First-principles data

ZrOS (space group P213) | G0W0 from r2SCAN | smallest vertical quasi-particle gap at the G₀W₀ level with an r²SCAN reference: 4.49 eV | lowest direct bandgap relative to the fundamental bandgap (one-shot GW from r2SCAN): 0.68 eV
Hg3ZnS4 (space group P-43m) | G0W0 from r2SCAN | smallest vertical quasi-particle gap at the G₀W₀ level with an r²SCAN reference: 0.93 eV | lowest direct bandgap relative to the fundamental bandgap (one-shot GW from r2SCAN): 0.00 eV
CaHgF4 (space group P4/mmm), start: r²SCAN | G0W0 from r2SCAN | smallest vertical quasi-particle gap at the G₀W₀ level with an r²SCAN reference: 5.87 eV | lowest direct bandgap relative to the fundamental bandgap (one-shot GW from r2SCAN): 0.11 eV
Al2Te2Se (space group Cmc21), start: r²SCAN | G0W0 from r2SCAN | smallest vertical quasi-particle gap at the G₀W₀ level with an r²SCAN reference: 3.00 eV | lowest direct bandgap relative to the fundamental bandgap (one-shot GW from r2SCAN): 0.00 eV